Calculated properties

crystal, symmetry, functional, result, measured
Hf(0001) [P63/mmc] deposited on CdF2(111) [Fm-3m], -, r²SCAN+rVV10, shortest interfacial contact distance 2.18 angstrom; interfacial dipole shift -0.111 eV, -
K5MnCl8, "Cmmm, No. 65", r²SCAN+U+rVV10, "n-type DOS effective mass 9.5 mₑ; conduction band effective density of states N_c at 300 K 7.3e+20 per cm³; ΔE to next CB (same spin) 4.12 eV; energy separation to the opposite-spin conduction band minimum 2.65 eV; hole effective mass m_p* 48 mₑ; m*_DOS,h 9.7 mₑ", -
Ta2Al3, "C2/m, No. 12", RPA@r²SCAN, E_form -0.25 eV per atom, "Ta2Al3 (phase not stated): formation enthalpy = -94.6 kJ/mol (298 K, Knudsen effusion mass spectrometry)"
Ba3WO6, P-1, r2SCAN, C24 5.6 GPa; C25 -7.6 GPa; C26 -12.5 GPa; C34 3.6 GPa; C35 5.1 GPa; C36 -10.5 GPa, -